Computed values

compound  symmetry  case  theory  result
Ba3Mg7Pt4  C2/m  -  DFT (r2SCAN)  Mg–Pt nearest-neighbor distance 2.69 Å; Ba–Pt nearest-neighbor distance 3.23 Å
LuO₃  Cmcm  biaxial ε_∥ = -2%, (001) plane  DFT-PBEsol  lowest zone-center optical phonon frequency (negative if imaginary) -248.3 cm⁻¹
Y0.5Ca0.5PtGe2  Immm  random alloy  DFT (r2SCAN)  formation energy from the elements -0.86 eV atom⁻¹
tetragonal magnesium difluoride  -  O_{F} center  r2SCAN with HSE06 band edges  number of unpaired electrons in the +1 charge state 2; number of unpaired electrons in the 0 charge state 1; number of unpaired electrons in the -1 charge state 0.00